r²SCAN gives LiBaGe2 [Pnma] a resistivity ρ at 300 K of 35.0 micro-ohm cm.

PBEsol predicts that Al$_6$N$_4$PAs [P3m1, trigonal] has a volume of 13.5 Å³ per atom.

r²SCAN gives CsFeSiO$_4$ [C2, monoclinic] a volume of 17.4 Å³ per atom.

r²SCAN predicts that RbPaIrO6 [Imma] has an electric field gradient V$_{zz}$ at Rb of 0.23 ×10²¹ V/m², an EFG asymmetry parameter η at the Rb site of 0.46, a magnitude of the Rb quadrupole coupling constant of 0.732 MHz and a highest Rb NQR frequency of 0.379 MHz.

r²SCAN+U predicts that AgMnF6 [P-1] has a valence band edge splitting ΔE$_v$ between spin channels of 0.34 eV and an E$_{CBM}$(opposite spin) − E$_{CBM}$ of 2.69 eV.

r²SCAN gives the Sr-Ag-Zn compound Sr$_3$Ag$_9$Zn$_2$ [Immm, orthorhombic] a ΔH$_f$ of -0.19 eV/atom.

PBEsol predicts that the niobium zinc carbide Nb$_2$ZnC [P6$_3$/mmc, hexagonal] has a resistivity ρ at 300 K of 50.8 micro-ohm cm.

SCAN+rVV10 gives Al$_2$TeSBr$_2$ [P$\bar{1}$, triclinic] a volume of 29.6 Å³ per atom.

r²SCAN predicts that Cd$_{15}$IrO$_8$Te$_8$ [P1, triclinic] has an incompressibility of 58 GPa.

r²SCAN+rVV10 predicts that CsTaSBr4 [C2] has an E_above_hull of 26 meV atom⁻¹, an energy of cohesion of 3.96 eV/atom, a theoretical density of 4.91 g/cm3 and a heat of formation with spin-orbit effects included of -1.373 eV/atom.

r²SCAN+U gives the cesium rubidium plutonium oxide Cs$_2$Rb$_3$PuO$_6$ [C2/m, monoclinic] a net magnetic moment μ of 0.08 Bohr magnetons per atom.

r²SCAN predicts that the cesium sodium gallium hydride CsNaGa$_2$H$_8$ [R$\bar{3}$, rhombohedral] has an energy offset between the first and second valence bands of 0.03 eV.

SevenNet-l3i5 (machine-learned potential) gives Sc$_5$PSe$_4$ [I4/m, tetragonal] (remark: without LO-TO splitting) a top zone-centre optical mode of 350 1/cm.

r²SCAN gives the Zr-Fe-Ni compound Zr$_2$Fe$_3$Ni [P6$_3$/mmc, hexagonal] a bare conduction-electron plasma energy E$_p$ of 1.65 eV, a minimum unscreened plasma energy over polarizations of 1.55 eV, a lowest plasmon energy of 16.63 eV, a LSPR quality factor −ε′/ε″ (λ = 633 nm) of 0.11, a solar absorptivity of the opaque material of 37 % and a visible transmittance T$_{vis}$ at a film thickness of 10 nm of 16 %.

PBEsol gives bismuth diselenide [Ibam, orthorhombic] a DOS near E$_F$ (about ±0.4 eV) of 0.273 states/eV per atom.

PBEsol predicts that Mg2PbSiAs4 [I-4] has a minimum optical phonon frequency ω$_{min}$ at the Γ point (imaginary modes negative) of 53.20 1/cm.

r²SCAN gives the Rh-Cu-Zn compound Rh$_2$CuZn$_8$ [Immm, orthorhombic] a ΔH$_f$ of -0.23 eV/atom.

LDA predicts that the Sc-Hf-Zr compound ScHf$_3$Zr$_2$ [P$\bar{6}$2m, hexagonal] has a DOS near E$_F$ (about ±0.2 eV) of 0.699 states/eV per atom.

HSE06 predicts that the H interstitial in amorphous Hf$_2$Si$_2$N$_2$O$_5$ (site-averaged) (remark: this method missed its lab check in oxides; a learned potential made the glass; only 2 of 6 sites gave a value) has a vertical trap level above the valence band edge for q = 0 → +1 of 2.42 eV and a vertical CTL (0 → +1) depth from the CBM of 2.05 eV.

r²SCAN shifted to the HSE06 gap + spin-orbit coupling gives PbHfSi$_2$O$_7$ [C2, monoclinic] a direct absorption edge (α = 1 μm⁻¹) of 4.62 eV, a theoretical offset of the absorption onset above the band gap of 0.03 eV, a direct absorption edge (α = 10 μm⁻¹) of 5.14 eV, a direct contribution to the absorption coefficient at 589 nm of 0.00 per μm and an ideal solar conversion efficiency of a 0.5 micron thick PV cell without phonon-assisted absorption of 0.0 %.

r²SCAN gives the zirconium copper nitride Zr$_4$CuN$_2$ [Cmcm, orthorhombic] a resistivity × MFP, worst axis of 30.0 ×10⁻¹⁶ Ω m².

MACE-MPA-0 (machine-learned potential) gives the Ta-Mo compound Ta$_2$Mo [P4/mmm, tetragonal] a ΔH$_f$ of -0.13 eV/atom.

r²SCAN+rVV10 predicts that C$_{16}$H$_{14}$BrCuN$_2$O [P$\bar{1}$, triclinic] has an E_above_hull of 196 meV atom⁻¹, an energy of cohesion of 5.06 eV/atom and a theoretical density of 1.86 g/cm3.

r²SCAN+rVV10 predicts that the potassium protactinium uranium telluride K$_2$PaUTe$_4$ [P2/m, monoclinic] has a mean K Bader volume of 22.0 Å^3, a mean Pa Bader volume of 24.7 Å^3, a mean U Bader volume of 24.6 Å^3 and a mean Te Bader volume of 48.1 Å^3.